DFT results

With time-dependent r2SCAN, we obtain for Be4N2S (space group Fd-3m) an energy loss at the strongest EEL peak by time-dependent density functional theory of 23.8 eV.